{"compound": "RbCe2O4", "space_group": "No. 63", "method": "r2SCAN+U", "spontaneous magnetization [T]": 0.095, "DOS spin polarization at EF [%]": 100}
{"compound": "Nb2WMo", "space_group": "Pmmm", "method": "vdW-DF2", "volume [Å3/atom]": 17.9}
{"compound": "BaRuSi", "space_group": "No. 129", "method": "r2SCAN meta-GGA", "number of electrons in occupied 5p states per Ba atom": 6.0, "centroid of the occupied Ba 5p PDOS (EF = 0) [eV]": -14.08, "number of electrons in occupied 4d states per Ru atom": 7.7, "centroid of the occupied Ru 4d PDOS (EF = 0) [eV]": -2.39, "number of electrons in occupied 3p states per Si atom": 3.0, "centroid of the occupied Si 3p PDOS (EF = 0) [eV]": -2.95}
{"compound": "Mg2STe", "space_group": "R3m", "system": "(11-20) surface, 6.4 Å film", "method": "HSE06 hybrid DFT", "calculated electronic band gap [eV]": 3.25}
{"compound": "Ti4PN2", "space_group": "No. 63", "method": "r2SCAN meta-GGA", "CIELAB lightness L*": 80, "CIELAB a*": 0.00, "b* value": 6, "chroma C*": 6}
{"compound": "Ag2CdSiTeS3", "space_group": "No. 8", "method": "r2SCAN meta-GGA", "formation energy per atom [eV/atom]": -0.46}
{"compound": "Ag5Br5F2", "space_group": "C2/m", "method": "HSE06 hybrid DFT", "magnitude of the largest Ag magnetic moment within atomic spheres [μB]": 0.32, "magnitude of the largest Br magnetic moment within atomic spheres [μB]": 0.23}
{"compound": "La3YO6", "space_group": "No. 156", "method": "r2SCAN meta-GGA", "min. optical phonon freq. at Γ (imag. as negative) [cm^-1]": 65.19}
{"compound": "PtSiBi", "space_group": "No. 12", "method": "r2SCAN meta-GGA", "interband ε2 at 3 eV": 16, "interband ε2 at 5 eV": 7.8}
{"compound": "Ba2SnBiSb", "space_group": "Pmmn", "system": "121Sb Mössbauer spectrum", "method": "r2SCAN+rVV10", "isomer shift at Sb nuclei (InSb standard) [mm/s]": -0.24, "eQV_zz(Sb) [mm/s]": -14.71, "EFG Vzz (Sb) [×10²¹ V/m²]": 33.5, "Sb quadrupolar asymmetry parameter ηQ": 0.47}
{"compound": "TlCdTeBr", "space_group": "No. 156", "method": "r2SCAN+rVV10", "formation energy per atom [eV/atom]": -0.67}
{"compound": "Ba4Zr3O10", "space_group": "I4/mmm", "method": "r2SCAN meta-GGA", "average self-force constant of Ba [N/m]": 95, "average self-force constant of Zr [N/m]": 345, "average self-force constant of O [N/m]": 146}
{"compound": "ICl", "space_group": "No. 14", "experiment": "formation enthalpy = -8 kcal/mol (298 K)", "method": "SCAN", "formation energy per atom [eV/atom]": -0.25}
{"compound": "RhVO4", "space_group": "No. 65", "method": "r2SCAN meta-GGA", "optical absorption per unit volume of a small spherical particle in water between 400 and 700 nm [μm²/μm³]": 18, "optical absorption per unit volume of a small spherical particle in water between 700 and 1350 nm [μm²/μm³]": 8.5}
{"compound": "Sc4O4S3", "space_group": "No. 38", "system": "(100)-oriented surface, terminated by half a plane of ScO over S", "method": "r2SCAN meta-GGA", "shift of the outer Sc atoms toward the vacuum, relative to the slab midplane [Å]": -0.17, "shift of the outer O atoms toward the vacuum, relative to the slab midplane [Å]": -0.01}
{"compound": "amorphous TiO2", "system": "Co on Ti's site, mean over sites", "method": "HSE06 hybrid DFT", "remark": "this method missed its lab check; a learned potential made the glass", "vertical transition level (-1 → -2) relative to the valence band maximum [eV]": 3.31, "vertical trap depth below the conduction band edge for q = -1 → -2 [eV]": 0.92, "vertical transition level (-2 → -1) relative to the valence band maximum [eV]": 1.27, "vertical trap depth below the conduction band edge for q = -2 → -1 [eV]": 2.97}
{"compound": "La2Ni2In", "space_group": "No. 127", "method": "r2SCAN meta-GGA", "real part of the dielectric constant at a wavelength of 633 nm": -2.8, "absorptive part ε2 of the complex permittivity for 633 nm light": 19}
{"compound": "ordered SrNi2Si1.5Ge0.5", "space_group": "No. 38", "method": "DFT (PBEsol)", "K0 [GPa]": 86}
{"compound": "Sr2MgAu4Sn3", "space_group": "No. 115", "method": "r2SCAN meta-GGA", "spectral extent of optical hyperbolicity [eV]": 0.00, "mean interband ε″ (800–2500 nm)": 25}
{"compound": "ErBiW2O9", "space_group": "No. 62", "method": "r2SCAN meta-GGA", "⟨V_Bader⟩(Er) [Å3]": 12.6, "⟨V_Bader⟩(Bi) [Å3]": 19.8, "⟨V_Bader⟩(W) [Å3]": 9.5, "⟨V_Bader⟩(O) [Å3]": 13.9}
{"compound": "Ag2SbS3", "space_group": "No. 71", "method": "r2SCAN meta-GGA", "density of states at the Fermi level [per eV per atom]": 0.38}
{"compound": "TaPdSe5", "space_group": "Cmcm", "method": "r2SCAN+rVV10", "partial DOS of Pd 4d states at EF per eV and Pd atom": 0.12, "partial DOS of Ta 5d states at EF per eV and Ta atom": 0.077, "partial DOS of Se 4p states at EF per eV and Se atom": 0.24}
{"compound": "V5Ni2Rh5", "space_group": "C2/m", "method": "r2SCAN meta-GGA", "largest spin magnetic moment in an atom-centered sphere [μB]": 0.42}
{"compound": "K2Ni2Si2O7", "space_group": "No. 162", "method": "r2SCAN+U", "magnetic moment [μ_B/atom]": 0.00}
{"compound": "ordered Si0.75Ge0.25O2", "space_group": "No. 1", "method": "rigid-ion Morse (force field)", "remark": "doubtful", "maximum zone-centre vibrational frequency of the computational cell [cm^-1]": 1072}
{"compound": "Mg2ZrSn", "space_group": "No. 129", "method": "r2SCAN meta-GGA", "formation energy per atom [eV/atom]": -0.20}
{"compound": "Sr2ScAlS5", "space_group": "No. 36", "system": "absolute temperature 600 K", "method": "r2SCAN meta-GGA", "κL along a [W/mK]": 2.2, "lattice thermal conductivity along the b axis [W/mK]": 0.79, "lattice thermal conductivity along the c axis [W/mK]": 0.87}
{"compound": "Sc2C", "space_group": "No. 164", "system": "Cd_Sc defect, on 1 of 18 sublattice sites", "method": "r2SCAN meta-GGA", "substitution energy [eV]": 1.35}
{"compound": "Mg2(SeO3)F2", "space_group": "No. 62", "system": "F_i defect, under the most favorable growth conditions for the defect", "method": "r2SCAN with HSE06 band edges", "formation energy ΔEf with the Fermi level at the center of the bandgap [eV]": 1.07}
{"compound": "AgFeGe2O6", "space_group": "C2/c", "method": "r2SCAN+U", "first-order pressure coefficient of the electronic gap [meV/GPa]": 0.6, "calculated hydrostatic deformation potential of the gap (dE_g/dlnV) [eV]": -0.06, "calculated hydrostatic deformation potential of the lowest direct gap (dE/d ln V) [eV]": 0.17, "d(log moment)/d(log volume)": 0.06, "modulus of hydrostatic compression [GPa]": 110}
{"compound": "W3MnB3", "space_group": "No. 63", "method": "r2SCAN meta-GGA", "B–B nearest-neighbor distance [Å]": 1.87, "nearest-neighbour Mn–B distance [Å]": 2.11, "nearest-neighbour W–B distance [Å]": 2.32}
{"compound": "LaMg4Rh", "space_group": "No. 51", "method": "r2SCAN meta-GGA", "volume [Å3/atom]": 23.4}